Calculated properties

WO3 [Cmcm] was studied in r2SCAN, where its avg. Bader vol. (W) equals 9.0 Å^3 and its avg. Bader vol. (O) equals 15.0 Å^3. VRh$_{6}$Zn [P4/mmm] was studied in r2SCAN, where its shear modulus equals 115 GPa, its Young's modulus E equals 300 GPa, its transverse contraction ratio equals 0.30, its crystal density equals 11.2 g/cc, its bulk modulus (K) equals 249 GPa and its universal elastic anisotropy index equals 0.60. Within PBEsol+DMFT, PbMnF$_{6}$ [R-3] (lattice fixed to that of PbReF$_{6}$) is found to have a largest persistent d-electron local moment in the paramagnet of 3.005 μB and a highest instantaneous on-site magnetic moment of the d electrons of 3.158 μB. Within HSE06, Hf4TeSe3 [C2] (+0.8% biaxial strain in the (010) plane) is found to have a theoretical energy band gap of 0.0 eV.